Simulation summary

With r2SCAN meta-GGA, we obtain for Gd4Zr3O12 (P1) a barrier height for polarisation switching, upper bound of 85.5 meV/atom, a polar double-well depth (upper bound) of 85.5 meV/atom, an upper bound on the ideal switching field of 41.8 MV/cm and an excess energy of the non-polar reference phase over the polar crystal of 85.5 meV/atom.

With r2SCAN meta-GGA, we obtain for ordered Mg$_{0.5}$Zn$_{0.5}$F$_{2}$ (Pnc2) a barrier height for polarisation switching, upper bound of 84.9 meV/atom, a polar double-well depth (upper bound) of 84.9 meV/atom, an upper bound on the ideal switching field of 1176 MV/cm and an excess energy of the non-polar reference phase over the polar crystal of 84.9 meV/atom.

Calculations on Al$_{2}$GaN$_{3}$ (Cc) with r2SCAN meta-GGA yield a barrier height for polarisation switching, upper bound of 1220 meV/atom, a polar double-well depth (upper bound) of 169 meV/atom, an upper bound on the ideal switching field of 492 MV/cm and an excess energy of the non-polar reference phase over the polar crystal of 169 meV/atom.

Calculations on BiGeF$_{5}$ (P1) with r2SCAN meta-GGA yield a barrier height for polarisation switching, upper bound of 69.4 meV/atom, a polar double-well depth (upper bound) of 33.2 meV/atom, an upper bound on the ideal switching field of 73.0 MV/cm and an excess energy of the non-polar reference phase over the polar crystal of 33.2 meV/atom.

Calculations on InNbO4 (Pnc2) with r2SCAN meta-GGA yield a barrier height for polarisation switching, upper bound of 54.7 meV/atom, a polar double-well depth (upper bound) of 54.7 meV/atom and an excess energy of the non-polar reference phase over the polar crystal of 54.7 meV/atom.

With r2SCAN meta-GGA, we obtain for Nd3GaO6 (Cmc21) (remark: 4f levels left out) a barrier height for polarisation switching, upper bound of 246 meV/atom, a polar double-well depth (upper bound) of 246 meV/atom, an upper bound on the ideal switching field of 171 MV/cm and an excess energy of the non-polar reference phase over the polar crystal of 246 meV/atom.

With r2SCAN meta-GGA, we obtain for Al$_{3}$LaCaO$_{7}$ (P2$_{1}$) a barrier height for polarisation switching, upper bound of 85.3 meV/atom, a polar double-well depth (upper bound) of 85.3 meV/atom and an excess energy of the non-polar reference phase over the polar crystal of 85.3 meV/atom.

Calculations on FeNiBaF$_{7}$ (Cc) with r²SCAN+U yield a barrier height for polarisation switching, upper bound of 172 meV/atom, a polar double-well depth (upper bound) of 132 meV/atom, an upper bound on the ideal switching field of 1114 MV/cm and an excess energy of the non-polar reference phase over the polar crystal of 132 meV/atom.